When ordered Mg0.4Cd0.6S0.2Se0.8 (No. 44) is calculated with GGA-PBEsol (remark: without LO-TO splitting), the ω_max(Γ) is 303 cm⁻¹.

When AuLa2Ca (No. 166) is calculated with GGA-PBEsol (remark: without LO-TO splitting), the ω_max(Γ) is 126 cm⁻¹.